Q: What does HSE06 give for O3SnSr (Imma)?
A: The magnetization M is 0.0 μB/atom.